| formula | space group | theory | remark | result |
|---|---|---|---|---|
| PdZrAs | Pnma | r2SCAN | - | magnetic moment 0.00 μB per formula unit |
| Al6Ga2GdLa | Amm2 | PBEsol | another spin order may be lower | total magnetic moment 6.94 μB per formula unit |
| AlGaCo | Imma | r2SCAN | - | M_tot per f.u. 0.00 μ_B |
| SnRh3 | P63/mmc | r2SCAN | - | total magnetic moment 0.00 μB/formula unit |
| MnLiNaBr2Cl2 | Pm | r2SCAN+SOC | another spin order may be lower | net magnetic moment 5.00 μB/formula unit |
| Ga3Mo2Ta3C | P63/mcm | PBE | - | total spin moment per formula unit 0.00 μB |
| In2Ni9La | P4/mbm | r2SCAN | - | net moment per formula unit 0.00 μB |
| MnRuBa3O7 | I4mm | r2SCAN | another spin order may be lower | net moment per formula unit 6.31 μB |
| VHf3CN3 | Pmmm | PBEsol+SOC | doubtful; another spin order may be lower | net moment per formula unit 1.50 μB |
| AlMn2Fe2 | R-3m | PBEsol | another spin order may be lower | total magnetic moment 3.88 μB per formula unit |
| MgAu2HfO4 | C2/c | r2SCAN | - | magnetic moment per formula unit 0.00 μB |
| MoZrTi2S8 | P2/m | r2SCAN+rVV10 | another spin order may be lower | magnetic moment per formula unit 1.99 μB |